DFT results

Formula; Space group; Functional; Result
rhombohedral ordered Zr0.75Ti0.25N; #166; r²SCAN; "unscreened Drude ħω_p 7.05 eV; lowest unscreened intraband plasma energy over electric-field directions 6.99 eV; lowest plasmon frequency 3.11 eV; width of the transparent window on the high-energy side of the plasmon 0.00 eV; plasmonic figure of merit −ε′/ε″ at 633 nm 6.0; total solar absorptance of an opaque surface 15 %"
monoclinic Ge15O32Pt; #5; r2SCANh; "calculated band gap with SOC 3.31 eV; crystal density 6.81 g/cm³; energy relative to the most stable decomposition products 40 meV per atom"